Calculations on W3N2 (R-3m) with r2SCAN meta-GGA yield a magnetic moment of 0.00 μB per formula unit.
Calculations on MgAg5Al2 (Immm) with r2SCAN meta-GGA yield a magnetic moment of 0.00 μB per formula unit.
Calculations on tungstenite (WS2) (P63/mmc) with r²SCAN+rVV10 yield a magnetic moment of 0.00 μB per formula unit.
Calculations on ScHfNb2C4 (R-3m) with r2SCAN meta-GGA yield a magnetic moment of 0.00 μB per formula unit.
With DFT-LDA, we obtain for CoRhFeGa (Pmmm) (remark: another spin order may be lower) a magnetic moment of 4.21 μB per formula unit.
With r2SCAN meta-GGA, we obtain for WCo3AlCu (I4/mmm) (remark: another spin order may be lower) a magnetic moment of 1.34 μB per formula unit.
Calculations on HfCuGa (P-6m2) with DFT (PBE) yield a magnetic moment of 0.00 μB per formula unit.
With r2SCAN meta-GGA, we obtain for BaY2O4 (Pnma) a magnetic moment of 0.00 μB per formula unit.
With r2SCAN meta-GGA, we obtain for Na2CdGeO4 (I-4) a magnetic moment of 0.00 μB per formula unit.
With r²SCAN+rVV10, we obtain for LaAu5 (F-43m) a magnetic moment of 0.00 μB per formula unit.
With HSE06+D3, we obtain for BiPt2P7F24 (R3m) a magnetic moment of 0.00 μB per formula unit.
With r2SCAN meta-GGA, we obtain for Hf4TaRu5 (P4/mmm) a magnetic moment of 0.00 μB per formula unit.